{"formula": "rhodium monophosphide (RhP)", "sg": "No. 63", "xc": "PBEsol", "unit cell volume [Å³]": 120.8, "number of atoms in the cell": 8}